{"compound": "Fd-3m C(111) on F-43m YPtSb(110)", "method": "r2SCAN+rVV10", "shortest interfacial contact distance [Å]": 2.16}
{"compound": "NaAlTe2", "space_group": "No. 122", "method": "hybrid DFT (HSE06)", "computed band gap Eg [eV]": 3.1}
{"compound": "tetragonal BaCu2O2(001)/cubic BaSnO3(100) junction", "method": "r2SCAN+rVV10", "W_sep [J/m2]": 2.57, "shortest interfacial contact distance [Å]": 2.00, "interface dipole Δ [eV]": -0.846}
{"compound": "SrCa2PuSe4", "space_group": "No. 10", "method": "r2SCAN+rVV10", "resistivity–mean free path product along the worst axis [×10⁻¹⁶ Ω m²]": 92.0, "degree of spin polarization of the current [%]": 52}
{"compound": "TiNbMnCo", "space_group": "No. 99", "method": "DFT (r2SCAN)", "cobalt electric field gradient (Vzz) [×10²¹ V/m²]": -1.04, "cobalt electric field gradient (EFG) asymmetry parameter": 0.00, "magnitude of the Co quadrupole coupling constant [MHz]": 10.5, "maximum cobalt nuclear quadrupole resonance (NQR) frequency [MHz]": 2.26}
{"compound": "Sr6MgCu2", "space_group": "No. 71", "method": "DFT (r2SCAN)", "average Sr Bader charge [e]": 0.96, "average Mg Bader charge [e]": -1.95, "average Cu Bader charge [e]": -1.82}
{"compound": "ThNi3", "space_group": "No. 63", "method": "r2SCAN+rVV10", "E_f [eV/atom]": -0.2}
{"compound": "W2OF8", "space_group": "C2/m", "method": "v2-sregTM", "remark": "doubtful: the gap is so narrow that the bands may be crossed or inverted", "computed Eg^dir [eV]": 0.179}